Simulation summary

Formula	Space group	Case	Theory	Remark	Result
C₁₈H₂₄Br₄I₂S₈	C2/m, no. 12	-	r²SCAN+rVV10	-	I-site V_zz 156 ×10²¹ V/m²; I-site field-gradient asymmetry parameter 0.03; I quadrupolar coupling constant C_Q (absolute value) 2592 MHz; highest zero-field quadrupole resonance frequency of the I nuclei 777 MHz; Br-site V_zz 45.0 ×10²¹ V/m²; Br-site field-gradient asymmetry parameter 0.09
Ag₂MnSnBr₆	R3̄, no. 148	-	r²SCAN+U+rVV10	-	nearest-neighbour Mn–Br distance 2.70 Å; nearest-neighbour Ag–Br distance 2.81 Å; nearest-neighbour Sn–Br distance 2.97 Å
AlB2-type MgB₂	P6/mmm, no. 191	electrons	HSE06 + spin-orbit coupling	-	Seebeck coefficient at 300 K and a carrier concentration of 1e+18 cm⁻³ 3 μV/K; Seebeck coefficient at 300 K and a carrier concentration of 1e+19 cm⁻³ 3 μV/K; Seebeck coefficient at 300 K and a carrier concentration of 1e+20 cm⁻³ 3 μV/K; Seebeck coefficient at 300 K and a carrier concentration of 1e+21 cm⁻³ 3 μV/K
C16H8Cl2N6NiO4	P-1	-	r²SCAN+rVV10	-	exfoliation energy 20.4 meV Å⁻²; layer exfoliation energy (ΔE_exf) 33 meV atom⁻¹; monolayer ionization energy 5.69 eV; monolayer EA 4.89 eV; single-layer total magnetization 2 μB per formula unit
BiCu₂SbS₄	P2₁/c, no. 14	-	HSE	-	calculated VBM–CBM gap 1.43 eV
YScNi₁₀	Pmmm, no. 47	-	r²SCAN	-	logarithmic volume derivative of the magnetic moment 1.39; bulk modulus (K) 170 GPa
Ti₂Nb₃C	P1̄, no. 2	-	r²SCAN	-	E_f -0.28 eV/atom
LaSc₂O₂N	P3̄m1, no. 164	-	r²SCAN	-	plasma energy ħω_p 3.68 eV; root-mean-square Fermi velocity 6.35 ×10⁵ m/s; bulk resistivity × electron mean free path 24.4 ×10⁻¹⁶ Ω m²; lowest plasma frequency ω_p 2.81 eV; maximum Drude plasma frequency 4.04 eV; ρ_0λ along the best axis 21.4 ×10⁻¹⁶ Ω m²
Sr4YS5	I4/m	-	r²SCAN+rVV10	-	bulk resistivity times mean free path along the axis where the product is largest 41.5 ×10⁻¹⁶ Ω m²
Ba2ScSbO6	Fm-3m	-	r²SCAN+U	-	shear modulus μ 101 GPa; modulus of elasticity 248 GPa
CsYMnS₃	Cmcm, no. 63	-	r²SCAN+rVV10	-	c-axis electron effective mass 1.6 m0; electron m* (∥ a) 2.0 m0; b-axis electron effective mass 18 m0
monoclinic tetrathiafulvalene (C₆H₄S₄)	-	external pressure of 6 GPa	r²SCAN+D3(BJ)	-	minimum optical phonon frequency ω_min at the Γ point (imaginary modes negative) 62.73 cm⁻¹
kawazulite (Bi₂Te₂Se)	-	-	r²SCAN + spin-orbit coupling	The undoped crystal's own electrons and holes change the coefficient by 10 μV/K or more up to 10¹⁸ per cm³ at 300 K, up to 10¹⁹ at 600 K and up to 10²⁰ at 900 K, and the second set's often at heavier doping and lower temperature too. Those values, of which some even have their sign reversed, hang on the gap, and on giving electrons and holes the same relaxation time. r2SCAN usually makes a gap too narrow. HSE06 gives these bands a gap of 0.27 eV	undoped electrical conductivity over relaxation time at 300 K 0.051 ×10¹⁸ per Ω m s; undoped electrical conductivity over relaxation time at 600 K 1.0 ×10¹⁸ per Ω m s; undoped electrical conductivity over relaxation time at 900 K 3.4 ×10¹⁸ per Ω m s
amorphous ZrSiO₄	-	vacant oxygen site, mean of the individual site values	HSE	this method missed its lab check; a learned potential made the glass; only 3 of 6 sites gave a value	vertical charge transition level above the VBM, charge +2 to +1 5.20 eV; E_CBM − ε_vert(+2→+1) 0.28 eV; vertical charge transition level above the VBM, charge +1 to 0 5.11 eV; E_CBM − ε_vert(+1→0) 0.38 eV; vertical charge transition level above the VBM, charge -2 to -1 4.39 eV; E_CBM − ε_vert(-2→-1) 1.26 eV
R-3m CdCl2(0001) on Fd-3m Si(111)	-	-	r²SCAN+rVV10	-	shortest nearest-neighbour distance across the interface 3.68 Å
La2Rh2PtSi3	Amm2	-	HSE	-	calculated VBM–CBM gap 0.00 eV
Ni₂CoAl	I4/mmm, no. 139	-	r²SCAN	-	elastic tensor component C11 241 GPa; elastic tensor component C12 165 GPa; elastic tensor component C13 163 GPa; elastic tensor component C33 259 GPa; elastic tensor component C44 123 GPa; elastic tensor component C66 146 GPa
TiV₃Ga₂C₂	P3m1, no. 156	-	r²SCAN	-	shear modulus μ 128 GPa; modulus of elasticity 310 GPa; Poisson's ratio 0.21; density 6.21 g/cc; bulk modulus (K) 181 GPa; universal anisotropy index A^U 0.04
Ta5S8	P63/mmc	-	r²SCAN	-	per cent change in a-axis length for a unit-cell volume change of 1 per cent 0.27; Δc/c_0 in percent at a ΔV/V_0 of 1% 0.45
CaPdZn	Pnma, no. 62	-	BEEF-vdW	-	net magnetic moment μ 0.00 μ_B/atom
Ir2CuAl4	R-3m	+1.5% shear strain between [1-100] and [11-20]	HISS	-	calculated VBM–CBM gap 0.00 eV
V₂AlC(101̄0)/CuScS₂(112̄0) interface	-	-	r²SCAN+rVV10	-	shortest nearest-neighbour distance across the interface 2.30 Å; dipole-induced potential shift at the interface 0.22 eV
MgMnCu4Zn2	P4/mmm	+3% biaxial strain in the (100) plane, other dimensions held	r²SCAN	-	density of states within about 0.4 eV of the Fermi energy 0.304 states/eV per atom; largest on-site spin moment 4.019 μ_B
ScCu2In	P63/mmc	-	r²SCAN	-	reflectance at 450 nm 45 %; reflectance at 550 nm 46 %; reflectance at 633 nm 45 %; reflectance at 650 nm 44 %